Computed values

cubic Y2O3 in Ia-3, cubic, oxygen vacancy complexed with hafnium at the yttrium position by r2SCAN meta-GGA => lowest energy found at a separation of 4.97 Å relative to the nearest-neighbor pair (charge state +3) 0.04 eV, lowest energy found at a separation of 5.23 Å relative to the nearest-neighbor pair (charge state +3) 0.12 eV
monoclinic ZrO2 in P21/c, monoclinic, oxygen vacancy complexed with nitrogen at the oxygen position by r2SCAN meta-GGA => lowest energy found at a separation of 4.75 Å relative to the nearest-neighbor pair (charge state +1) 0.49 eV, lowest energy found at a separation of 4.85 Å relative to the nearest-neighbor pair (charge state +1) 0.55 eV
sapphire (Al2O3), lanthanum at the aluminum position complexed with hafnium at the aluminum position by r2SCAN meta-GGA => lowest energy found at a separation of 3.85 Å relative to the nearest-neighbor pair (charge state +1) 0.73 eV
4H-SiC in P63mc, hexagonal, scandium at the silicon position complexed with nitrogen at the carbon position by r2SCAN meta-GGA => lowest energy found at a separation of 3.61 Å relative to the nearest-neighbor pair (charge state 0) 1.09 eV